[vdW-DF3-opt2] orthorhombic ordered Ge0.5Si0.5 in Pnma: density = 3.87 g/cc, decomposition energy ΔEd (compound minus competing phases) = 31 meV/atom
[r2SCAN+rVV10] amorphous germanium-tellurium (27 at.% Ge and 73 at.% Te) (remark: a learned potential made the glass): density = 5.368 g/cc, Young modulus = 19.233 GPa, average number of nearest neighbors per atom = 2.627, mean bond length ⟨d⟩ = 2.692 angstrom, E_form = 0.072 eV/atom
[r2SCAN+rVV10] monoclinic NbAl2C3 in P2_1/c: density = 4.34 g/cc, decomposition energy ΔEd (compound minus competing phases) = 292 meV/atom, cohesive energy = 6.29 eV/atom, density of states at the Fermi level = 0.20 per eV per atom
[r2SCAN meta-GGA] Nb2Fe3Al in P63/mmc: density = 7.60 g/cc, decomposition energy ΔEd (compound minus competing phases) = -30 meV/atom, cohesive energy = 5.27 eV/atom, density of states at the Fermi level = 0.84 per eV per atom
[DFT (PBEsol)] rhombohedral Pd4Ag3Zn in R-3m: density = 11.19 g/cc, decomposition energy ΔEd (compound minus competing phases) = 45 meV/atom, density of states at the Fermi level = 0.43 per eV per atom
[r2SCAN meta-GGA] rhombohedral RbYS2 in R-3m: density = 3.61 g/cc, decomposition energy ΔEd (compound minus competing phases) = -200 meV/atom, cohesive energy = 4.85 eV/atom
[r2SCAN meta-GGA] hexagonal Nb9B2N8 in P-6m2: density = 7.98 g/cc, decomposition energy ΔEd (compound minus competing phases) = 45 meV/atom, cohesive energy = 6.93 eV/atom, density of states at the Fermi level = 0.19 per eV per atom
[r2SCAN meta-GGA] amorphous Co73Ta17Cu10 (remark: a learned potential made the glass; some cells are partly ordered): density = 11.0 g/cc
[r2SCAN meta-GGA] monoclinic PbBiVO5 in C2/m: density = 7.45 g/cc, decomposition energy ΔEd (compound minus competing phases) = 9 meV/atom, cohesive energy = 4.91 eV/atom
[r2SCAN+rVV10] orthorhombic LaSb3O9 in Cmcm: density = 6.29 g/cc, decomposition energy ΔEd (compound minus competing phases) = -56 meV/atom, cohesive energy = 4.98 eV/atom
[rev-vdW-DF2] Ge2TeBr2 in R-3m: density = 5.03 g/cc, decomposition energy ΔEd (compound minus competing phases) = 34 meV/atom
[r2SCAN+D3(BJ)] orthorhombic AgC4P3 in Ima2: density = 2.587 g/cc, average nearest-neighbor distance = 1.590 angstrom, lattice parameter a = 8.253 angstrom, lattice parameter b = 11.45 angstrom, unit-cell edge length c = 6.762 angstrom, average P-site bond length (first coordination sphere) = 1.567 angstrom